Calculated properties

Ba3Hf3As5P in Cm, monoclinic by PET-OMat-S (machine-learned potential) → unit-cell volume 638.0 Å³, number of formula units Z 2
SrCa3Hg8 in Cm, monoclinic by HSE06 hybrid DFT (remark: doubtful) → unit cell volume 637.5 Å³, number of formula units Z 2
Ca2ZnAsSb in Cmc2_1, orthorhombic by HSE06 hybrid DFT → cell volume (20 atoms) 516.1 Å³, volume per atom 25.80 Å³
ScRhPdCu in Pmmm, orthorhombic by r²SCAN+D3(BJ)-ATM → unit cell volume (Z = 1) 58.01 Å³, volume per atom 14.50 Å³
Ba3Ir2Ga in Cm, monoclinic by r2SCAN meta-GGA → cell volume 886.8 Å³, number of formula units Z 4
TiSi3C4 in Pmm2, orthorhombic by GFN1-xTB (tight binding) → unit cell volume 90.63 Å³, number of atoms in the cell 8
SnF4 in I4/mmm, tetragonal by optB86b-vdW → unit cell volume (10 atoms) 134.0 Å³
Ti2Ta2Pt4Al5Cu3 in Fmm2, orthorhombic by DFT (PBEsol) → volume of the conventional unit cell (64 atoms) 936.9 Å³
CaCoO2 in Cmcm by r2SCAN meta-GGA → unit cell volume (16 atoms) 197.0 Å³
MgAl2SiO6 in P-6m2, hexagonal by MACE-MPA-0+D3(BJ) (machine-learned potential) → cell volume 96.98 Å³, number of atoms in the cell 10
Cd4Hg3S6Se in R3m by r2SCAN meta-GGA → unit cell volume (hexagonal axes) 1102 Å³, number of formula units Z 3
LaAlTa2O8 in Cmmm, orthorhombic by r²SCAN+rVV10 → volume of the conventional unit cell (24 atoms) 296.2 Å³, volume per atom 12.34 Å³